DFT results

[r2SCAN+rVV10] La10Bi3Sb3 (#189): resistivity times mean free path along worst axis = 53.1 ×10⁻¹⁶ Ω m², spin polarisation of current = 54 %
[r²SCAN] Tl2CdNp3O12 (#12): nearest neighbours (Np–O) = 1.87 Å, nearest neighbours (Cd–O) = 2.24 Å, nearest neighbours (Tl–O) = 2.83 Å